* Ag1 Ba1 In2 Sn1 in No. 107: DFT (r2SCAN) free-carrier plasma frequency 3.65 eV, rms electron group velocity at E$_{F}$ 8.01 ×10⁵ m/s, interconnect figure of merit ρλ 32.2 ×10⁻¹⁶ Ω m², ω$_{p}$,min 1.69 eV, maximum plasma energy ħω_p 4.31 eV, best-axis ρλ 23.6 ×10⁻¹⁶ Ω m²
* Y5Au2Sn in I4/mcm: DFT (r2SCAN) free-carrier plasma frequency 2.23 eV, rms electron group velocity at E$_{F}$ 2.32 ×10⁵ m/s, interconnect figure of merit ρλ 24.2 ×10⁻¹⁶ Ω m², ω$_{p}$,min 1.95 eV, maximum plasma energy ħω_p 2.36 eV, best-axis ρλ 21.5 ×10⁻¹⁶ Ω m²
* Ba1 Cu3 Si2 in No. 12: DFT (r2SCAN) free-carrier plasma frequency 3.61 eV, rms electron group velocity at E$_{F}$ 5.31 ×10⁵ m/s, interconnect figure of merit ρλ 21.3 ×10⁻¹⁶ Ω m², ω$_{p}$,min 2.89 eV, maximum plasma energy ħω_p 4.47 eV, best-axis ρλ 15.0 ×10⁻¹⁶ Ω m²
* Al7 Au1 Sr2 in No. 115: DFT (r2SCAN) free-carrier plasma frequency 4.02 eV, rms electron group velocity at E$_{F}$ 7.55 ×10⁵ m/s, interconnect figure of merit ρλ 24.6 ×10⁻¹⁶ Ω m², ω$_{p}$,min 1.60 eV, maximum plasma energy ħω_p 4.79 eV, best-axis ρλ 17.8 ×10⁻¹⁶ Ω m²
* Co1 Fe6 Pd1 in No. 166: DFT (r2SCAN) free-carrier plasma frequency 5.54 eV, rms electron group velocity at E$_{F}$ 6.42 ×10⁵ m/s, interconnect figure of merit ρλ 14.0 ×10⁻¹⁶ Ω m², ω$_{p}$,min 5.46 eV, maximum plasma energy ħω_p 5.67 eV, best-axis ρλ 13.4 ×10⁻¹⁶ Ω m²
* Ag5 Ca2 Zn12 in No. 166: DFT (r2SCAN) free-carrier plasma frequency 4.72 eV, rms electron group velocity at E$_{F}$ 6.69 ×10⁵ m/s, interconnect figure of merit ρλ 16.5 ×10⁻¹⁶ Ω m², ω$_{p}$,min 4.57 eV, maximum plasma energy ħω_p 5.02 eV, best-axis ρλ 15.3 ×10⁻¹⁶ Ω m²
* Nb3Fe8Sn in P3m1: DFT (r2SCAN) free-carrier plasma frequency 2.11 eV, rms electron group velocity at E$_{F}$ 1.67 ×10⁵ m/s, interconnect figure of merit ρλ 19.9 ×10⁻¹⁶ Ω m², ω$_{p}$,min 2.10 eV, maximum plasma energy ħω_p 2.13 eV, best-axis ρλ 19.9 ×10⁻¹⁶ Ω m²
* Au2 Ca1 La1 Zn2 in No. 164: DFT (r2SCAN) free-carrier plasma frequency 4.65 eV, rms electron group velocity at E$_{F}$ 5.45 ×10⁵ m/s, interconnect figure of merit ρλ 14.3 ×10⁻¹⁶ Ω m², ω$_{p}$,min 3.59 eV, maximum plasma energy ħω_p 5.10 eV, best-axis ρλ 12.6 ×10⁻¹⁶ Ω m²
* Al4 Ni1 Rh3 in No. 123: DFT (r2SCAN) free-carrier plasma frequency 4.84 eV, rms electron group velocity at E$_{F}$ 5.58 ×10⁵ m/s, interconnect figure of merit ρλ 14.6 ×10⁻¹⁶ Ω m², ω$_{p}$,min 4.11 eV, maximum plasma energy ħω_p 5.17 eV, best-axis ρλ 13.4 ×10⁻¹⁶ Ω m²
* Ga1 La2 Ni4 Si1 in No. 164: DFT (r2SCAN) free-carrier plasma frequency 4.50 eV, rms electron group velocity at E$_{F}$ 4.31 ×10⁵ m/s, interconnect figure of merit ρλ 11.6 ×10⁻¹⁶ Ω m², ω$_{p}$,min 2.92 eV, maximum plasma energy ħω_p 5.11 eV, best-axis ρλ 9.18 ×10⁻¹⁶ Ω m²
* Ta3Ga2C in P4132: DFT (r2SCAN) free-carrier plasma frequency 2.04 eV, rms electron group velocity at E$_{F}$ 3.23 ×10⁵ m/s, interconnect figure of merit ρλ 40.5 ×10⁻¹⁶ Ω m²
* Co1 Ir4 Rh2 Ru1 in No. 10: DFT (r2SCAN) free-carrier plasma frequency 5.62 eV, rms electron group velocity at E$_{F}$ 4.05 ×10⁵ m/s, interconnect figure of merit ρλ 7.11 ×10⁻¹⁶ Ω m², ω$_{p}$,min 4.15 eV, maximum plasma energy ħω_p 7.25 eV, best-axis ρλ 4.64 ×10⁻¹⁶ Ω m²